First-principles data

With r2SCAN, we obtain for CsAs3O8 (space group C2/c) (at 600 K) a κL along a in a single 100 nm grain of 1.2 W/m-K, a b-axis κph within one 100 nm crystallite of 1.2 W/m-K and an intragrain lattice thermal conductivity along c for a grain size of 100 nm of 1.8 W/m-K.
Calculations on ScPSe2S2 (space group P-1) (at 600 K) with r2SCAN+rVV10 yield a κL along a in a single 100 nm grain of 1.5 W/m-K, a b-axis κph within one 100 nm crystallite of 1.0 W/m-K and an intragrain lattice thermal conductivity along c for a grain size of 100 nm of 0.38 W/m-K.